evGW0 from r2SCAN gives Ti5SrO11 [No. 14] a minimum vertical QP gap in eigenvalue-only self-consistent GW with fixed W (evGW0) of 4.86 eV.